Computed values

NiSrGe3 (space group I4mm), (100)-oriented surface, 4.3 Å film by PBEsol+DMFT → Sommerfeld parameter γ 7.890 mJ/(mol K²)
SnZn3Ag4Ba2 (space group P-4m2) by r²SCAN → E_hull 84 meV/atom, atomisation energy per atom 2.56 eV per atom, electronic density of states at the Fermi level N(E_F) 0.44 per eV per atom, bare linear specific-heat coefficient γ_b 10.5 mJ/(mol K²), D_calc 7.03 g/cm3, SOC-corrected formation energy -0.242 eV per atom
Sc3Al (space group P63/mmc) by a learned potential, quasi-harmonic to first order, at constant pressure, without any electrons' part, on a structure that the potential relaxed and DFT didn't → heat capacity at constant pressure at 300 K by a learned potential 94.4 J/(mol K)
Ni3Ga7 co-doped with Fe (2 of 6 Ni sites) and Zn (7 of 14 Ga sites) by r²SCAN (remark: it fails the test of stability) → reaction volume change ΔV/V_0 (elements → compound) -3.47 %, formation energy (E_form) -0.0528 eV/atom, E(compound) − E(competing phases) 0.19 eV/atom
wurtzite GeSi (space group P6_3mc) by r²SCAN → heat capacity C_v at 50 K 8.6 J/(mol K), heat capacity C_v at 100 K 20.8 J/(mol K), heat capacity C_v at 200 K 36.4 J/(mol K), heat capacity C_v at 298 K 42.8 J/(mol K), heat capacity C_v at 600 K 48.0 J/(mol K), heat capacity C_v at 1000 K 49.2 J/(mol K)
ZnV2C MAX phase by r²SCAN → E_hull 6 meV/atom, atomisation energy per atom 5.04 eV per atom, electronic density of states at the Fermi level N(E_F) 0.42 per eV per atom, bare linear specific-heat coefficient γ_b 3.96 mJ/(mol K²), D_calc 6.31 g/cm3
MnNi6Ir2 (space group P-1) by r²SCAN → E_hull 51 meV/atom, atomisation energy per atom 5.10 eV per atom, electronic density of states at the Fermi level N(E_F) 0.99 per eV per atom, bare linear specific-heat coefficient γ_b 20.97 mJ/(mol K²), D_calc 12.35 g/cm3, SOC-corrected formation energy -0.065 eV per atom
Sc2NiRh5B2 (space group P4/mbm) by r²SCAN → E_hull 24 meV/atom, atomisation energy per atom 5.98 eV per atom, electronic density of states at the Fermi level N(E_F) 0.47 per eV per atom, bare linear specific-heat coefficient γ_b 11.2 mJ/(mol K²), D_calc 8.81 g/cm3
Ta4PdCo2Se12 (space group C2/m) by r2SCAN+rVV10 → E_hull 0.0 meV/atom, atomisation energy per atom 4.99 eV per atom, electronic density of states at the Fermi level N(E_F) 0.05 per eV per atom, bare linear specific-heat coefficient γ_b 2.5 mJ/(mol K²), D_calc 7.75 g/cm3, SOC-corrected formation energy -0.769 eV per atom
Au4AgMn (space group P4/mmm) by r²SCAN → E_hull 25 meV/atom, atomisation energy per atom 3.46 eV per atom, electronic density of states at the Fermi level N(E_F) 0.32 per eV per atom, bare linear specific-heat coefficient γ_b 4.56 mJ/(mol K²), D_calc 15.26 g/cm3, SOC-corrected formation energy -0.161 eV per atom
CoGeRuO6 (space group P-31c) by r2SCAN+U → phonon entropy S_ph(50 K) 6.3 J/(mol K), phonon entropy S_ph(100 K) 29.7 J/(mol K), phonon entropy S_ph(200 K) 91.8 J/(mol K), phonon entropy S_ph(298 K) 150.3 J/(mol K), phonon entropy S_ph(600 K) 282.6 J/(mol K), phonon entropy S_ph(1000 K) 391.5 J/(mol K)
MoNbAs4 (space group P2/c), 2 + 2 superlattice by PBEsol+DMFT → Sommerfeld parameter γ 8.358 mJ/(mol K²)
Cu6LaSi2 (space group P4/mmm) by r²SCAN → E_hull 47 meV/atom, atomisation energy per atom 4.37 eV per atom, electronic density of states at the Fermi level N(E_F) 0.37 per eV per atom, bare linear specific-heat coefficient γ_b 7.74 mJ/(mol K²), D_calc 7.28 g/cm3
(In2O3)0.342(SiO2)0.362(GeO2)0.295 glass by r2SCAN+rVV10 (remark: a learned potential made the glass) → vibrational contribution to the entropy at 300 K 2.30 k_B per atom, zero-point energy 77.8 meV/atom
NiRh4Sr2P3 (space group P-4m2), +1% biaxial strain in the (100) plane by PBEsol+DMFT → Sommerfeld parameter γ 26.11 mJ/(mol K²)
La5RuTe2 (space group Pbam) by r2SCAN+rVV10 → E_hull 0.0 meV/atom, atomisation energy per atom 5.15 eV per atom, electronic density of states at the Fermi level N(E_F) 0.66 per eV per atom, bare linear specific-heat coefficient γ_b 12.40 mJ/(mol K²), D_calc 7.12 g/cm3, SOC-corrected formation energy -1.042 eV per atom
Ag2MgY2 (space group P4/mbm) by r²SCAN → E_hull 15 meV/atom, atomisation energy per atom 3.42 eV per atom, electronic density of states at the Fermi level N(E_F) 1.08 per eV per atom, bare linear specific-heat coefficient γ_b 12.75 mJ/(mol K²), D_calc 5.70 g/cm3
Pt3Ni (space group P4/nmm) by PBEsol+DMFT → Sommerfeld parameter γ 22.260 mJ/(mol K²)
Al2AuPdLa (space group P4/nmm) by r²SCAN → E_hull 42 meV/atom, atomisation energy per atom 4.56 eV per atom, electronic density of states at the Fermi level N(E_F) 0.70 per eV per atom, bare linear specific-heat coefficient γ_b 8.20 mJ/(mol K²), D_calc 8.10 g/cm3, SOC-corrected formation energy -0.846 eV per atom
calcite-type AlBO3 (space group R-3c) by r2SCAN, harmonic, at constant volume → harmonic vibrational heat capacity at 298 K calculated with r2SCAN 69.0 J/(mol K)
Ti5PtBa6O18 (space group P3m1) by r2SCAN, harmonic, at constant volume → harmonic vibrational heat capacity at 298 K calculated with r2SCAN 600 J/(mol K)
InRh3V2 (space group P4/mmm) by r²SCAN → E_hull 38 meV/atom, atomisation energy per atom 5.11 eV per atom, electronic density of states at the Fermi level N(E_F) 0.60 per eV per atom, bare linear specific-heat coefficient γ_b 8.58 mJ/(mol K²), D_calc 9.96 g/cm3
SnRh4ZrMg2 (space group P4/mmm) by r²SCAN → E_hull 0.0 meV/atom, atomisation energy per atom 5.04 eV per atom, electronic density of states at the Fermi level N(E_F) 0.26 per eV per atom, bare linear specific-heat coefficient γ_b 4.88 mJ/(mol K²), D_calc 8.81 g/cm3, SOC-corrected formation energy -0.772 eV per atom
Al6AgCo (space group R3m) by PBEsol+DMFT → Sommerfeld parameter γ 15.720 mJ/(mol K²)